{"compound": "K2MoO3S", "space_group": "No. 12", "method": "r²SCAN", "B0 [GPa]": 26}